Computed values

According to r²SCAN, InAsO3 in R3m, no. 160 has an elastic constant (C11) of 169 GPa, an elastic constant (C12) of 112 GPa, an elastic constant (C13) of 52.7 GPa, an elastic constant (C33) of 95.1 GPa, an elastic constant (C44) of 17.1 GPa and an elastic constant (C14) of 0.9 GPa.
At the r²SCAN level, Dy4Ni2InGe4 in C2/m shows an elastic constant (C46) of 5.9 GPa.
According to r²SCAN, MgGeIrO6 in P-31c, no. 163 has an elastic constant (C11) of 326 GPa, an elastic constant (C12) of 133 GPa, an elastic constant (C13) of 75.4 GPa, an elastic constant (C33) of 160 GPa, an elastic constant (C44) of 64.2 GPa and an elastic constant (C15) of -7.1 GPa.
According to r²SCAN+rVV10, Y4BiTeSe2 in P2/m, no. 10 has an elastic constant (C44) of 61.3 GPa, an elastic constant (C55) of 61.2 GPa, an elastic constant (C66) of 43.2 GPa, an elastic constant (C15) of -26.3 GPa, an elastic constant (C25) of 26.5 GPa and an elastic constant (C35) of 0.0 GPa.
At the r²SCAN+U level, ZnNi2WO6 in R3, no. 146 shows an elastic constant (C15) of 5.3 GPa.
At the r²SCAN level, Mg6AuGa5 in Cmmm, no. 65 shows an elastic constant (C44) of 32.6 GPa, an elastic constant (C55) of 32.4 GPa and an elastic constant (C66) of 5.0 GPa.
At the r²SCAN+U level, SrCo2V2O8 in I4_1cd, no. 110 shows an elastic constant (C11) of 157 GPa, an elastic constant (C12) of 67.3 GPa, an elastic constant (C13) of 63.9 GPa, an elastic constant (C33) of 143 GPa, an elastic constant (C44) of 48.2 GPa and an elastic constant (C66) of 43.3 GPa.
According to r²SCAN, Sc2FeSnC in P4/mmm, no. 123 has an elastic constant (C11) of 226 GPa, an elastic constant (C12) of 38.6 GPa, an elastic constant (C13) of 62.0 GPa, an elastic constant (C33) of 222 GPa, an elastic constant (C44) of 71.2 GPa and an elastic constant (C66) of 53.5 GPa.